r2SCAN with HSE06 band edges run on ordered Ba₀.₅Ca₀.₅O [Pnma], Li_{Ca} center, optimal growth conditions for forming the defect (remark: further charges may be stable) finished: defect formation enthalpy with the Fermi energy at midgap = -0.28 eV
the study of a defect (r2SCAN, against HSE06's band edges, with one trapped carrier's self-interaction removed) run on Zn₃Ga₄Ge₃N₁₀ [P2₁], Mg_{Ga} center finished: ΔEf of the defect at midgap under optimal growth conditions for its formation = 1.10 eV
AM05 run on MgAgP [P4/nmm] finished: theoretical band gap Eg = 0.0 eV
r2SCAN+rVV10 run on Rb₂PtP₂ [Cmcm] finished: binding energy per atom relative to free atoms (SOC included) = 3.49 eV atom⁻¹
HSE06 run on Cr₂SiO₅ [I4₁/amd] finished: theoretical band gap Eg = 4.7 eV
r2SCAN+rVV10 run on AcAlI [P3̄m1] finished: dNN(Al–Al) = 2.61 angstrom, NN Al–Ac separation = 3.38 angstrom, NN Ac–I separation = 3.40 angstrom
r²SCAN run on CoZn [P4/nmm] finished: cell volume per atom = 12 Å³ per atom
r²SCAN run on Au₂Hf₃Zr₄N₆ [R3̄m], (0001) surface plane finished: r²SCAN adsorption energy of F = -0.05 eV
r²SCAN run on SrZnAs₂O₇ [P2₁/c], T = 600 K finished: lattice thermal conductivity along the a axis = 1.5 W/(m·K), lattice thermal conductivity κl in the b direction = 1.4 W/(m·K), lattice thermal conductivity along the c axis = 1.3 W/(m·K)
r²SCAN run on YSc₂GaC [P4/mmm] finished: ε′(633 nm) = 16, ε2 at 633 nm = 19
r²SCAN run on Zr₃GaN [Cmcm], (011) surface plane finished: specific surface energy = 1.9 J m-2
r²SCAN run on CaLaMg₄Ir₂ [Amm2] finished: unscreened free-electron (Drude) plasma energy = 3.44 eV, minimum principal-axis bare plasma energy ħω_p,min = 2.62 eV, lowest plasmon frequency = 10.55 eV, Q_LSP (−ε′/ε″) at 633 nm = 0.15, solar absorptivity of the opaque material = 42 %, T_lum (film thickness 10 nm) = 31 %
rVV10 run on BiSbSTe₂ [Cm], +2% [010] uniaxial strain finished: lowest q = 0 optical phonon frequency ν_opt (minus sign if imaginary) = -34.80 cm⁻¹
r2SCAN+rVV10 run on C12H12Cl4Cu2N6 [C2/c] finished: modulus of elasticity in shear = 8.1 GPa, Young's modulus (Y) = 20.8 GPa, ν = 0.28, D_calc = 2.06 g/cm³, inverse volume compressibility = 10.1 GPa, universal anisotropy index (5G_V/GR + KV/KR − 6) = 5.0
r²SCAN run on Nb₂V₂PdIn [Cmmm], superlattice with 1/1 periodicity finished: average distance between V and its 14 nearest neighbours = 2.950 angstrom
r²SCAN run on BaCaPt2 [P-6m2] finished: mean atoms-in-molecules (AIM) basin volume for Ba = 26.6 Å3, mean atoms-in-molecules (AIM) basin volume for Ca = 15.6 Å3, mean atoms-in-molecules (AIM) basin volume for Pt = 33.7 Å3
r2SCAN+rVV10 run on PbO [Pmn2₁] finished: in-plane electron mass = 0.28 m_0, electron density-of-states effective mass = 0.73 m_0, effective density of states in the conduction band at room temperature = 1.6e+19 cm^-3, spacing of the two lowest CBs = 0.93 eV, hole eff. mass = 1.8 m_0, intralayer hole effective mass = 2.3 m_0
r²SCAN run on LiYCu₂P₂ [P3̄m1], (011̄1) surface plane, Li-terminated, with Cu beneath and, on the other side, Cu-terminated, with P beneath finished: mean surface excess energy per unit area = 0.96 J m-2, mean direction-averaged surface stress (tensile positive) = 1.3 N/m
PBEsol run on K2PdSe2 [Immm] finished: cell volume per atom = 26 Å³ per atom
r2SCAN shifted to the HSE06 gap run on SrAgScS3 [P21/m] finished: n∞ = 2.50, electronic dielectric constant = 6.26, real part of the complex refractive index at 589 nm = 2.71, zero-frequency electronic birefringence Δn(0) = 0.063, birefringence (λ = 589 nm) = 0.108, energy at which direct absorption first reaches 1 per micrometre = 2.44 eV
r2SCAN + spin-orbit coupling run on rock-salt TiC [Fm3̄m], electron transport (remark: The undoped crystal's own electrons and holes change the coefficient by 10 μV/K or more up to 10²¹ per cm³ at 300 K, up to 10²¹ at 600 K and up to 10²¹ at 900 K, and the second set's often at heavier doping and lower temperature too. Those values hang on the overlap, and on giving electrons and holes the same relaxation time. r2SCAN can close a real gap. HSE06 gives these bands no gap) finished: thermoelectric power (TEP) at 600 K with doping of 1e+18 per cubic centimetre = -10 μV K⁻¹, thermoelectric power (TEP) at 600 K with doping of 1e+19 per cubic centimetre = -10 μV K⁻¹, thermoelectric power (TEP) at 600 K with doping of 1e+20 per cubic centimetre = -10 μV K⁻¹, thermoelectric power (TEP) at 600 K with doping of 1e+21 per cubic centimetre = -11 μV K⁻¹
r2SCAN + spin-orbit coupling run on AlPaGeO6 [P-31c] finished: VB spin splitting = 0.00 meV, α (VB spin splitting) = 0.00 eV Å, spin splitting of the conduction band = 0.00 meV, conduction-band spin-splitting constant α = 0.00 eV Å
PET-MAD-S 1.6+D3(BJ) (machine-learned potential) run on PbHg₇SSe₇ [P3m1] finished: cell volume per atom = 30 Å³ per atom
r²SCAN run on Mg₂TeO₅ [Cmcm], (110) surface plane finished: specific surface energy = 0.8 J m-2